First-principles data

| Formula | Space group | Functional | Remark | Result |
|---|---|---|---|---|
| cobalt nickel silicide Co₃NiSi₈ | C2/m | DFT (PBEsol) | - | volume of the conventional unit cell (Z = 2) 301.5 Å³; volume per atom 12.56 Å³ |
| full-Heusler Mn₂VAl | - | DFT (r2SCAN) | doubtful | unit cell volume (Z = 4) 223.5 Å³ |
| lithium nickel palladium arsenide Li₄NiPdAs₄ | C2/m | PET-OMat-S (machine-learned potential) | - | conventional cell volume 353.6 Å³; number of formula units Z 2 |
| MgPt2Cd | I4/mmm | hybrid DFT (HSE06) | - | volume of the conventional unit cell 130.7 Å³; number of atoms in the cell 8 |
| GeSb₂STe₃ | R3m | rev-vdW-DF2 | - | unit cell volume (hexagonal axes, 21 atoms) 612.4 Å³; volume per atom 29.16 Å³ |
| BaSrHfZrO₆ | Cm | DFT (PBEsol) | - | volume of the conventional unit cell 280.4 Å³; number of formula units Z 2 |
| yttrium cobalt aluminum carbide YCo₂Al₂C | P4/mmm | DFT (r2SCAN) | - | volume of the conventional unit cell (6 atoms) 82.26 Å³; volume per atom 13.71 Å³ |
| zirconium tantalum silicide Zr₃TaSi₄ | Pm | r²SCAN-L | - | conventional cell volume 135.5 Å³; number of atoms in the cell 8; volume per atom 16.93 Å³ |
| rubidium oxide Rb₂O | P3̄m1 | r²SCAN+rVV10 | - | unit cell volume (Z = 1) 84.21 Å³; volume per atom 28.07 Å³ |
| sodium lithium sulfide NaLiS₂ | P6₃/mmc | MACE-MPA-0 (machine-learned potential) | - | unit-cell volume 157.7 Å³; number of atoms in the cell 8 |
| aluminum nitride AlN | P6₃/mmc | r²SCAN+rVV10 | - | cell volume 61.05 Å³; number of formula units Z 2 |
| lead calcium zirconium oxide PbCaZr₂O₆ | Cmmm | DFT (PBEsol) | - | unit-cell volume 269.8 Å³; number of atoms in the cell 20; volume per atom 13.49 Å³ |
| Au2Sn | Pnma | DFT (r2SCAN) | - | unit cell volume 256.4 Å³; number of atoms in the cell 12; volume per atom 21.37 Å³ |
| zinc telluride ZnTe | P4₂/mnm | HSEsol | - | cell volume V (Z = 4) 235.8 Å³ |
| MgBe₂(PO₄)₂ | R3 | DFT (r2SCAN) | - | unit cell volume (hexagonal axes) 1257 Å³; number of atoms in the cell 117; volume per atom 10.74 Å³ |
| Nb₃W₅ intermetallic | Pmm2 | N12 | - | unit cell volume 133.4 Å³; number of formula units Z 1 |